{"formula": "Cr4SeS5", "sg": "C2", "xc": "r²SCAN+rVV10", "remark": "the magnetic order is undecided", "total spin moment per formula unit [μB]": 6.0}
{"formula": "Ir1 Ni6", "sg": "R-3m", "xc": "GAM", "remark": "another spin order may be lower", "magnetic moment [μB/formula unit]": 4.98}
{"formula": "I4 Mo1 O1 Tl1", "sg": "C2", "xc": "r²SCAN+U+rVV10", "total magnetization per formula unit [μ_B]": 0.00}
{"formula": "V2W2O11", "sg": "C2/m", "xc": "DFT-r2SCAN", "magnetic moment [μB per formula unit]": 0.00}
{"formula": "Na3Zn4InF12", "sg": "Pmc21", "xc": "r²SCAN+rVV10", "net moment per formula unit [μB]": 0.00}
{"formula": "Ag2 Fe1 O3", "sg": "C2", "xc": "DFT-r2SCAN", "net magnetic moment [μB per formula unit]": 0.00}
{"formula": "PuB2C", "sg": "R-3m", "xc": "DFT-PBEsol", "total magnetization per formula unit [μ_B]": 4.64}
{"formula": "Gd1 In1 S2", "sg": "R-3m", "xc": "DFT-HSE06", "remark": "another spin order may be lower", "total magnetic moment [μB per formula unit]": 7.0}
{"formula": "Na3 O1 S3 V1", "sg": "R3m", "xc": "r²SCAN+rVV10", "net moment [μB/formula unit]": 0.00}
{"formula": "Ni10 O16 Si3", "sg": "R-3m", "xc": "r²SCAN+U", "remark": "the magnetic order is undecided", "total magnetic moment per formula unit [μB]": 8.00}
{"formula": "Mn1 Ni4 Pd4", "sg": "I4/mmm", "xc": "DFT-r2SCAN", "remark": "another spin order may be lower", "net moment per formula unit [μB]": 8.31}
{"formula": "P2 Sr2 Th1", "sg": "P-3m1", "xc": "r²SCAN+rVV10", "magnetic moment [μB/formula unit]": 0.22}